Calculated properties

At the HSE06 level, a pair made of a substitutional As impurity at the N site and a substitutional Mg impurity at the Ga site in GaN (remark: As_N–Mg_Ga can rearrange into a lower defect; shallow levels aren't counted) shows a lowest stable charge of -1 e.